{"formula": "rhombohedral Al₂SeS₂", "sg": "R3̄m, rhombohedral", "xc": "r2SCAN+rVV10", "unit cell volume (hexagonal axes, 15 atoms) [Å³]": 290.9}
{"formula": "monoclinic Mg₂Ra₃Sb₄", "sg": "C2/m, monoclinic", "xc": "r2SCAN+rVV10", "conventional cell volume [Å³]": 671.0, "number of formula units Z": 2}
{"formula": "Hf2NbAlC4", "sg": "Pmmm", "xc": "GGA-PBEsol", "unit cell volume [Å³]": 91.11, "number of atoms in the cell": 8}
{"formula": "CuCoP", "sg": "P-62m", "xc": "GGA-PBE", "unit cell volume (Z = 3) [Å³]": 103.3}
{"formula": "B2 CsCl", "xc": "r²SCAN", "cell volume [Å³]": 70.89, "number of atoms in the cell": 2}
{"formula": "rhombohedral Si₃C", "sg": "R3m, rhombohedral", "xc": "Tersoff (force field)", "unit-cell volume (hexagonal axes) [Å³]": 173.5, "number of formula units Z": 3}
{"formula": "TiPdCuZn", "sg": "F-43m", "xc": "r²SCAN", "cell volume V (Z = 4) [Å³]": 224.2}
{"formula": "trigonal CeLi₂N₂", "sg": "P3̄m1, trigonal", "xc": "r2SCAN+rVV10", "conventional cell volume (Z = 1) [Å³]": 59.75}
{"formula": "tetragonal AuNi₉Ta₂", "sg": "P4/mmm, tetragonal", "xc": "r²SCAN", "cell volume (12 atoms) [Å³]": 145.0}
{"formula": "trigonal Dy₂CBr₂", "sg": "P3̄m1, trigonal", "xc": "GGA-PBE", "cell volume [Å³]": 132.5, "number of formula units Z": 1}
{"formula": "orthorhombic Li₂SiTeSe₂", "sg": "Cmc2₁, orthorhombic", "xc": "GGA-PBEsol", "volume of the conventional unit cell [Å³]": 591.3, "number of atoms in the cell": 24, "volume per atom [Å³]": 24.64}
{"formula": "TiTaO4", "sg": "I41md", "xc": "PET-OMat-S (machine-learned potential)", "cell volume (24 atoms) [Å³]": 275.9}
{"formula": "orthorhombic SnSSe", "sg": "Pmn2₁, orthorhombic", "xc": "PBE+D3(BJ)", "unit cell volume (12 atoms) [Å³]": 288.4}
{"formula": "trigonal Bi₂Mg₂Ca", "sg": "P3̄m1, trigonal", "xc": "LDA", "conventional cell volume (Z = 1) [Å³]": 143.0}
{"formula": "hexagonal Zn₅Rb", "sg": "P6/mmm, hexagonal", "xc": "r2SCAN+SOC", "unit cell volume (Z = 1) [Å³]": 120.2}
{"formula": "Y2Pt3In5", "sg": "Cmc21", "xc": "r²SCAN", "cell volume [Å³]": 860.4, "number of atoms in the cell": 40, "volume per atom [Å³]": 21.51}
{"formula": "tetragonal Ni₃Sr₄O₁₀", "sg": "I4/mmm, tetragonal", "xc": "r²SCAN", "unit cell volume (34 atoms) [Å³]": 397.1}
{"formula": "orthorhombic Bi₂TiS₆", "sg": "Fdd2, orthorhombic", "xc": "GGA-PBE", "unit cell volume (72 atoms) [Å³]": 2575}
{"formula": "monoclinic Hg₂Cd₂S₃Te", "sg": "Pm, monoclinic", "xc": "r²SCAN", "unit cell volume [Å³]": 223.2, "number of atoms in the cell": 8}
{"formula": "orthorhombic MgAsP", "sg": "C222, orthorhombic", "xc": "HSE", "unit cell volume (24 atoms) [Å³]": 544.8}
{"formula": "orthorhombic Fe₆Mo₂CrSi₃", "sg": "Immm, orthorhombic", "xc": "GGA-PBEsol", "unit cell volume (Z = 2) [Å³]": 271.6, "volume per atom [Å³]": 11.32}
{"formula": "monoclinic NbCsOBr₄", "sg": "C2, monoclinic", "xc": "HSEsol", "unit cell volume [Å³]": 428.1, "number of formula units Z": 2, "volume per atom [Å³]": 30.58}
{"formula": "monoclinic HgAgPSe₄", "sg": "Pc, monoclinic", "xc": "r²SCAN", "conventional cell volume (Z = 2) [Å³]": 356.7}
{"formula": "orthorhombic RuPuB₄", "sg": "Cmmm, orthorhombic", "xc": "r²SCAN", "cell volume (Z = 4) [Å³]": 246.2, "volume per atom [Å³]": 10.26}